First-principles data

compound	symmetry	experiment	theory	remark	result
CuNiCa$_2$	Amm2	-	r2SCAN meta-GGA	-	imaginary part of the interband dielectric function at 0.5 eV 37; imaginary part of the interband dielectric function at 0.75 eV 40; imaginary part of the interband dielectric function at 1 eV 24; imaginary part of the interband dielectric function at 1.25 eV 18; imaginary part of the interband dielectric function at 1.5 eV 17; imaginary part of the interband dielectric function at 2 eV 15
magnesium germanium nitride	R$\bar{3}$m	-	DFT (PBEsol)	-	static k value 22.0
chalcopyrite silver indium selenide	I$\bar{4}$2d	-	r²SCAN+SOC	The undoped crystal's own electrons and holes change the coefficient by 10 μV/K or more up to 10¹⁸ per cm³ at 600 K and up to 10¹⁹ at 900 K, and the second set's often at heavier doping and lower temperature too. Those values, of which some even have their sign reversed, hang on the gap, and on giving electrons and holes the same relaxation time. r2SCAN usually makes a gap too narrow. HSE06 gives these bands a gap of 0.90 eV	thermopower S (undoped, T = 300 K) -467 μV/K; thermopower S (undoped, T = 600 K) -253 μV/K; thermopower S (undoped, T = 900 K) -175 μV/K
palladosilicide (palladium silicide)	-	formation enthalpy = -240 kJ/mol (298 K)	optB88-vdW	-	ΔH$_f$ -0.61 eV/atom